Simulation summary

Sr2MgMn2Sb2O2 (I4/mmm), double counting: following, kelvin: 600; PBEsol+DMFT at 600 K, paramagnetic; gap of the paramagnet by DMFT: 1.0 eV; paramagnet's largest lasting local moment along one axis by DMFT: 4.6 μB; largest instantaneous local moment along one axis by DMFT: 4.66 μB